DFT results

[r²SCAN] Ti2Co21B6 [Fm-3m]: ħω_p = 2.87 eV, vF,rms = 1.97 ×10⁵ m/s, interconnect figure of merit ρλ = 15.0 ×10⁻¹⁶ Ω m², spin polarisation of the current = 51 %
[r²SCAN] Hf2IrPt5 [Pbam]: ħω_p = 3.23 eV, vF,rms = 3.96 ×10⁵ m/s, interconnect figure of merit ρλ = 22.3 ×10⁻¹⁶ Ω m², ωp,min = 2.99 eV, maximum plasma energy ħω_p = 3.52 eV, ρλ along the most favorable axis = 18.2 ×10⁻¹⁶ Ω m²
[r²SCAN] YPdAl [Pbcm]: ħω_p = 3.26 eV, vF,rms = 3.42 ×10⁵ m/s, interconnect figure of merit ρλ = 17.7 ×10⁻¹⁶ Ω m², ωp,min = 2.95 eV, maximum plasma energy ħω_p = 3.75 eV, ρλ along the most favorable axis = 13.8 ×10⁻¹⁶ Ω m²
[r2SCAN+rVV10] Y6SnP2Te3 [C2/m]: ħω_p = 3.26 eV, vF,rms = 5.60 ×10⁵ m/s, interconnect figure of merit ρλ = 27.4 ×10⁻¹⁶ Ω m², ωp,min = 2.43 eV, maximum plasma energy ħω_p = 3.76 eV, ρλ along the most favorable axis = 20.8 ×10⁻¹⁶ Ω m²
[r²SCAN] MgPt6Sb [P4/mmm]: ħω_p = 3.22 eV, vF,rms = 3.44 ×10⁵ m/s, interconnect figure of merit ρλ = 17.8 ×10⁻¹⁶ Ω m², ωp,min = 3.21 eV, maximum plasma energy ħω_p = 3.24 eV, ρλ along the most favorable axis = 17.7 ×10⁻¹⁶ Ω m²
[r²SCAN] LaPdPt4 [F-43m]: ħω_p = 3.90 eV, vF,rms = 5.28 ×10⁵ m/s, interconnect figure of merit ρλ = 18.2 ×10⁻¹⁶ Ω m²
[r²SCAN] Mg3Pd2As2 [Pbcm]: ħω_p = 1.97 eV, vF,rms = 3.89 ×10⁵ m/s, interconnect figure of merit ρλ = 53.6 ×10⁻¹⁶ Ω m², ωp,min = 1.56 eV, maximum plasma energy ħω_p = 2.27 eV, ρλ along the most favorable axis = 42.8 ×10⁻¹⁶ Ω m²
[r²SCAN] VPdAu [I4mm]: ħω_p = 2.92 eV, vF,rms = 3.58 ×10⁵ m/s, interconnect figure of merit ρλ = 22.5 ×10⁻¹⁶ Ω m², ωp,min = 2.84 eV, maximum plasma energy ħω_p = 2.95 eV, ρλ along the most favorable axis = 21.4 ×10⁻¹⁶ Ω m²